Calculated properties

Calculations on C1 Co2 Si2 Y2 [#12] with DFT (r2SCAN) yield a field gradient Vzz (Si) of 3.50 ×10²¹ V/m², a field gradient's asymmetry (Si) of 0.15, a field gradient Vzz (C) of -2.86 ×10²¹ V/m² and a field gradient's asymmetry (C) of 0.54. Calculations on Cl6 O1 S6 Ta2 U1 [#2] with r²SCAN+rVV10 yield a field gradient Vzz (O) of -1.92 ×10²¹ V/m², a field gradient's asymmetry (O) of 0.71, a quadrupole coupling size (O) of 1.19 MHz and a highest NQR line (O) of 0.329 MHz.